alpha-SrBr2, absolute temperature 300 K / r2SCAN+rVV10 / median free path (heat carriers) 6.9 nm / median speed (heat carriers) 1.5 km/s / median lifetime (heat carriers) 4.5 ps
FeMn2F6 [P42/mnm], absolute temperature 300 K / r2SCAN+U / median free path (heat carriers) 14 nm / median speed (heat carriers) 2.7 km/s / median lifetime (heat carriers) 3.9 ps
PdGd2BaO5 [P4/mbm], absolute temperature 300 K / r²SCAN / median free path (heat carriers) 8.9 nm / median speed (heat carriers) 2.4 km/s / median lifetime (heat carriers) 4.4 ps
TaLaO4 [P2/c], absolute temperature 300 K / r²SCAN / median free path (heat carriers) 31 nm / median speed (heat carriers) 2.7 km/s / median lifetime (heat carriers) 10 ps
GaScMnS4 [Pnma], absolute temperature 300 K / r²SCAN / median free path (heat carriers) 49 nm / median speed (heat carriers) 2.8 km/s / median lifetime (heat carriers) 17 ps
GeAsS [Pnna], at 300 K / r2SCAN+rVV10 / median free path (heat carriers) 70 nm / median speed (heat carriers) 2.1 km/s / median lifetime (heat carriers) 33 ps
HfAlCuS4 [Imma], absolute temperature 600 K / r²SCAN / median free path (heat carriers) 39 nm / median speed (heat carriers) 2.6 km/s / median lifetime (heat carriers) 12 ps
CaF2-type CoSi2, absolute temperature 300 K / r²SCAN / median free path (heat carriers) 22 nm / median speed (heat carriers) 4.0 km/s / median lifetime (heat carriers) 4.9 ps
Ca3Al3SbSi2O14 [P321], at 600 K / r²SCAN / median free path (heat carriers) 0.69 nm / median speed (heat carriers) 2.0 km/s / median lifetime (heat carriers) 0.36 ps
W2SeS3 [Pm], absolute temperature 300 K / r2SCAN+rVV10 / median free path (heat carriers) 220 nm / median speed (heat carriers) 3.0 km/s / median lifetime (heat carriers) 56 ps
rhombohedral LaOF [R-3m], absolute temperature 300 K / r²SCAN / median free path (heat carriers) 24 nm / median speed (heat carriers) 2.8 km/s / median lifetime (heat carriers) 8.2 ps
Cr4Se3S3 [R3], absolute temperature 600 K / r²SCAN / median free path (heat carriers) 29 nm / median speed (heat carriers) 2.8 km/s / median lifetime (heat carriers) 9.4 ps
okayamalite (Ca2SiB2O7), absolute temperature 300 K / r²SCAN / median free path (heat carriers) 49 nm / median speed (heat carriers) 4.9 km/s / median lifetime (heat carriers) 8.8 ps
IrGd6O12 [R-3], absolute temperature 300 K / r²SCAN / median free path (heat carriers) 53 nm / median speed (heat carriers) 2.7 km/s / median lifetime (heat carriers) 17 ps
Ca2Bi [I4/mmm], at 300 K / r2SCAN+rVV10 / median free path (heat carriers) 36 nm / median speed (heat carriers) 2.2 km/s / median lifetime (heat carriers) 17 ps
Ir3Si [I4/mcm], absolute temperature 600 K / r²SCAN / median free path (heat carriers) 3.8 nm / median speed (heat carriers) 1.9 km/s / median lifetime (heat carriers) 2.3 ps
Pt2Tl2O7 [Fd-3m], absolute temperature 600 K / r²SCAN / median free path (heat carriers) 38 nm / median speed (heat carriers) 2.7 km/s / median lifetime (heat carriers) 15 ps
BiRhSe [P213], at 300 K / r²SCAN / median free path (heat carriers) 100 nm / median speed (heat carriers) 2.2 km/s / median lifetime (heat carriers) 42 ps
monoclinic MgB12C2, absolute temperature 600 K / r²SCAN / median free path (heat carriers) 27 nm / median speed (heat carriers) 7.6 km/s / median lifetime (heat carriers) 3.6 ps
ZrHfS6 [Pm], absolute temperature 600 K / r2SCAN+rVV10 / median free path (heat carriers) 35 nm / median speed (heat carriers) 2.6 km/s / median lifetime (heat carriers) 12 ps
DySCl [P21/c], absolute temperature 600 K / r²SCAN / median free path (heat carriers) 7.5 nm / median speed (heat carriers) 2.1 km/s / median lifetime (heat carriers) 3.6 ps
AlIrFeTi [F-43m], absolute temperature 600 K / r²SCAN / median free path (heat carriers) 36 nm / median speed (heat carriers) 3.2 km/s / median lifetime (heat carriers) 9.1 ps
ZrGe [Pnma], at 300 K / r²SCAN / median free path (heat carriers) 33 nm / median speed (heat carriers) 2.6 km/s / median lifetime (heat carriers) 12 ps
MgCaSrSbP [Cmc21], absolute temperature 300 K / r2SCAN+rVV10 / median free path (heat carriers) 40 nm / median speed (heat carriers) 2.3 km/s / median lifetime (heat carriers) 16 ps
BaMn3P4O14 [P21/c], absolute temperature 600 K / r2SCAN+U / median free path (heat carriers) 13 nm / median speed (heat carriers) 2.8 km/s / median lifetime (heat carriers) 4.4 ps
SnIn2CdAs4 [I-42m], absolute temperature 600 K / r2SCAN+rVV10 / median free path (heat carriers) 130 nm / median speed (heat carriers) 2.1 km/s / median lifetime (heat carriers) 59 ps
Co2(AsO4)Cl [P21/m], at 600 K / r2SCAN+U / median free path (heat carriers) 15 nm / median speed (heat carriers) 2.7 km/s / median lifetime (heat carriers) 4.4 ps
CuMg2GaS4 [I-42m], at 300 K / r²SCAN / median free path (heat carriers) 110 nm / median speed (heat carriers) 2.7 km/s / median lifetime (heat carriers) 31 ps
Bi2CaSr2 [P-3m1], absolute temperature 300 K / r2SCAN+rVV10 / median free path (heat carriers) 19 nm / median speed (heat carriers) 1.7 km/s / median lifetime (heat carriers) 9.9 ps
Cu, absolute temperature 300 K / r²SCAN / median free path (heat carriers) 10 nm / median speed (heat carriers) 2.4 km/s / median lifetime (heat carriers) 3.4 ps
RbSmP4O12 [C2/c], at 300 K / r²SCAN / median free path (heat carriers) 10 nm / median speed (heat carriers) 2.2 km/s / median lifetime (heat carriers) 4.8 ps
Ru2O5 [C2/m], absolute temperature 300 K / r²SCAN / median free path (heat carriers) 100 nm / median speed (heat carriers) 3.1 km/s / median lifetime (heat carriers) 25 ps